DFT results

Formula  Symmetry  Theory  Result
CdZnTe₂  No. 156  DFT (PBEsol)  unit cell volume 124.3 Å³; number of atoms in the cell 4
Li₂CaGeSe₄  No. 121  PET-OMat-S (machine-learned potential)  unit cell volume (16 atoms) 376.3 Å³
Hf₄Ta₃Mo₄Os  No. 123  r2SCAN meta-GGA  unit cell volume (Z = 1) 212.5 Å³; volume per atom 17.71 Å³
CaMgNH  I41md  DFT-LDA  unit cell volume (Z = 4) 207.0 Å³; volume per atom 12.94 Å³
IrO2  P42/mnm  DFT-LDA  unit cell volume (6 atoms) 61.62 Å³
LaY₂Ag₃  No. 123  DFT (PBEsol)  unit cell volume 144.0 Å³; number of atoms in the cell 6
RbLiNb₂O₆  No. 146  DFT (PBE)  unit cell volume (hexagonal axes, 30 atoms) 497.5 Å³
BaTiN₂  No. 122  HSE06 hybrid DFT  unit cell volume 270.2 Å³; number of formula units Z 4